First-principles data

LuO$_{6}$Sr$_{2}$Ta (R$\bar{3}$)
functional: DFT (r2SCAN)
magnetic moment: 0.00 μB per formula unit